Calculated properties

MoRhPt (I4mm) by r²SCAN => energy above hull 44 meV/atom, cohesive energy 5.86 eV/atom, states at Fermi level 0.71 per eV per atom, unenhanced Sommerfeld coefficient 5.04 mJ/(mol K²), density 14.8 g/cm³, formation energy with spin-orbit coupling -0.272 eV/atom
Mg14NiZn (P-6m2) by r²SCAN => energy above hull 74 meV/atom, cohesive energy 1.85 eV/atom, states at Fermi level 0.33 per eV per atom, unenhanced Sommerfeld coefficient 12.6 mJ/(mol K²), density 2.35 g/cm³
AgIrBr2F4 (P-1) by r²SCAN => energy above hull 7 meV/atom, cohesive energy 3.20 eV/atom, states at Fermi level 0.34 per eV per atom, unenhanced Sommerfeld coefficient 6.48 mJ/(mol K²), density 6.12 g/cm³, formation energy with spin-orbit coupling -1.191 eV/atom
Fe-doped CuAl2 (Fe on 3/8 Cu sites) by r²SCAN (remark: it fails the test of stability) => volume change on forming from the elements -0.783 %, heat of formation -0.132 eV/atom, energy above competing phases 0.072 eV/atom
Au4BiSb3 (Pm-3m) by r²SCAN => energy above hull 38 meV/atom, cohesive energy 2.95 eV/atom, states at Fermi level 0.49 per eV per atom, unenhanced Sommerfeld coefficient 9.28 mJ/(mol K²), density 11.9 g/cm³, formation energy with spin-orbit coupling 0.017 eV/atom
Zr6FeAl2 (P-62m) by PBEsol+DMFT => electronic heat capacity coefficient γ 30.420 mJ/(mol K²)
Ti2GaSi3 (Amm2), (010) facet, 3.6 Å film by PBEsol+DMFT => electronic heat capacity coefficient γ 10.836 mJ/(mol K²)
Ca3Mg3Ga8 (Immm) by r²SCAN => energy above hull 17 meV/atom, cohesive energy 2.87 eV/atom, states at Fermi level 0.28 per eV per atom, unenhanced Sommerfeld coefficient 9.2 mJ/(mol K²), density 4.33 g/cm³
Ti2Mo (Cmcm) by PBEsol+DMFT => electronic heat capacity coefficient γ 10.494 mJ/(mol K²)
Be4TeO7 (F-43m) by r²SCAN => vibrational entropy (50 K) 2 J/(mol K), vibrational entropy (100 K) 16 J/(mol K), vibrational entropy (200 K) 64 J/(mol K), vibrational entropy (298 K) 119 J/(mol K), vibrational entropy (600 K) 270 J/(mol K), vibrational entropy (1000 K) 408 J/(mol K)
Ti2ZrCo3 (P4/mmm) by PBEsol+DMFT => electronic heat capacity coefficient γ 15.090 mJ/(mol K²)
NbVTe4 (P-3m1), 2 + 2 superlattice by PBEsol+DMFT => electronic heat capacity coefficient γ 22.248 mJ/(mol K²)